First-principles data

InGa2AlAs4 (C2)
functional: r2SCAN+rVV10
unit-cell volume: 381.4 Å³
number of formula units Z: 2